Simulation summary

## CuSiAsS (R3m)
DFT-HSE06 results
remark: without LO-TO splitting
highest optical phonon frequency at Γ: 579 1/cm

## Ga3Al3P2Sb4 (P3m1), +1.5% uniaxial strain along [11-20], other dimensions held
DFT-PBEsol results
remark: without LO-TO splitting
highest optical phonon frequency at Γ: 409 1/cm